rhombohedral ZnRhF$_6$ in R$\bar{3}$, rhombohedral, (10$\bar{1}$0) slab, film 4.3 angstroms in thickness; GGA-PBEsol; N(E) within ~0.2 eV of E$_F$ 0.802 states/eV per atom; spin polarization near the Fermi level -88.81 %; maximum spin magnetic moment on a single atom 0.686 μ_B
Au4InSn3 in Pmm2, on the lattice of Au4AgSn3; HSE06; N(E) within ~0.2 eV of E$_F$ 0.255 states/eV per atom